Calculated properties

Task: estimate the PET-OMAD-S (machine-learned potential) result for CaAu₅ (#216).
Answer: volume of the unit cell 458.4 Å³ and number of atoms in the cell 24

Q: What does HSE give for In₆AlAs₆P (#160)?
A: The volume of the conventional unit cell (hexagonal axes) is 1139 Å³ and the number of formula units Z is 3.

Task: estimate the HSE result for HfPd₆In (#123).
Answer: cell volume (8 atoms) 127.4 Å³

Task: estimate the GGA-PBEsol result for Th2Cu2In (Cmmm).
Answer: unit cell volume (Z = 2) 221.2 Å³ and volume per atom 22.12 Å³

Q: What does PBEsol, at 300 K with vibrations, on the crystal relaxed again in that give for HfGeO4 (I41/a)?
A: The unit cell volume (Z = 4) is 249.1 Å³ and the volume per atom is 10.38 Å³.

Task: estimate the SevenNet-0 (machine-learned potential) result for PbBiO₂F (#11).
Answer: unit cell volume 190.4 Å³ and number of atoms in the cell 10

Task: estimate the GGA-PBEsol result for Hf₃ZrTi₄Pd₄ (#107).
Answer: cell volume 414.7 Å³ and number of formula units Z 2

Task: estimate the HSE result for TiIn₃C₃ (#194) (remark: doubtful: a missing or small moment may come from starting with too little spin, or none).
Answer: unit cell volume 213.5 Å³ and number of atoms in the cell 14